Calculations on Fe₆CrV (Pm3̄) with r2SCAN + spin-orbit coupling yield a magnetization due to electron spin of 1.32 T.

With PBEsol, we obtain for Al4N3P (P-43m) a calculated Vickers hardness (empirical relation) of 12.47 GPa, an aggregate compressional wave velocity VP of 9.449 km/s, a transverse elastic wave velocity in the polycrystal of 5.268 km/s and a θD from elastic constants of 750.0 K.

With r2SCAN+rVV10, we obtain for Pa₂Rb₂S₅ (Cmce) an electron DOS mass mde of 8.6 mₑ, an electron effective density of states (Nc) at room temperature of 6.3e+20 cm⁻³, an energy difference from the first conduction band to the next with the same spin of 0.00 eV, a spin splitting between the conduction band edges of 0.04 eV, a hole effective mass mp* of 4.5 mₑ and a mh* (DOS) of 2.9 mₑ.

With r²SCAN, we obtain for Sc₆O₅(101̄) (C2/m) a surface energy of 1.1 J/m2.

Calculations on Hf₃TeS₅ (P31m) with r2SCAN+rVV10 yield an elastic shear modulus of 23 GPa and an E of 56 GPa.

Calculations on Al₁₂Au₇La₂ (P3̄) with r²SCAN yield an average La Bader charge of 1.56 e, an average Au Bader charge of -3.27 e and an average Al Bader charge of 1.65 e.

Calculations on La₃Ca₂N₄ (C2/m) with r²SCAN yield a logarithmic derivative of the magnetic moment with respect to volume of -0.15 and a bulk modulus (K) of 81.2 GPa.

With r2SCAN+rVV10, we obtain for amorphous 56.6In₂O₃-20.4Ga₂O₃-23HfO₂ (mol%) (remark: a learned potential made the glass) a density ρ of 6.92 g/cm^3.

Calculations on mercurous nitrite (HgNO₂) (P2₁/c) (P = 6 GPa) with rVV10 yield a lowest ω_opt(Γ) (< 0 if imaginary) of 26.25 1/cm.

With r2SCAN+rVV10, we obtain for C₁₆H₁₄Ag₂CuN₆ (C2/c) a principal EFG component Vzz at the Cu site of 19.7 ×10²¹ V/m², a η of the EFG at Cu of 0.26, a Cu quadrupolar coupling constant CQ (absolute value) of 105 MHz and a frequency of the uppermost Cu NQR line of 52.9 MHz.

With r2SCAN+rVV10, we obtain for C7H6AgF3N4O3S (P21) a principal EFG component Vzz at the Ag site of -23.5 ×10²¹ V/m², a η of the EFG at Ag of 0.05, a principal EFG component Vzz at the S site of 2.83 ×10²¹ V/m², a η of the EFG at S of 0.14, a S quadrupolar coupling constant CQ (absolute value) of 4.75 MHz and a frequency of the uppermost S NQR line of 2.38 MHz.

With r2SCAN+rVV10, we obtain for Mn(SCN)₂·4H₂O (P2₁/c) a CBM effective mass of 6.80 mₑ.

Calculations on RuU₃Na₄N₈ (R3̄m) with r²SCAN yield an energy above the ground-state hull of 49 meV atom⁻¹, an atomisation energy per atom of 5.01 eV per atom, a density ρ of 7.69 g/cm^3 and a formation energy per atom including spin-orbit coupling of -0.978 eV per atom.

Calculations on Hf₁₆Li₈N₂₁ (C2/m) with r²SCAN yield a V/N of 11 Å^3/atom.

With r2SCAN+rVV10, we obtain for La₂BaSe₄ (I4̄2d) (at T = 300 K) a lattice contribution to the thermal conductivity along a within one grain of size 100 nm of 1.2 W/(m K), a κL along b in a single 100 nm grain of 1.2 W/(m K) and a κL along c in a single 100 nm grain of 1.3 W/(m K).

Calculations on Y2MnCo3 (P63/mmc) with r²SCAN yield an absorption cross section per unit volume of a small sphere in water from 400 to 700 nm of 16 μm²/μm³ and an absorption cross section per unit volume of a small sphere in water from 700 to 1350 nm of 4.3 μm²/μm³.